Computed values

[DFT-r2SCAN] skutterudite Sn3Ir2Se3 (R-3): electronic permittivity by r2SCAN = 14.25
[DFT-r2SCAN] zinc-blende GaP (F-43m): electronic permittivity by r2SCAN = 9.32; vs expt.: electronic permittivity 9.1 (optical dielectric constant)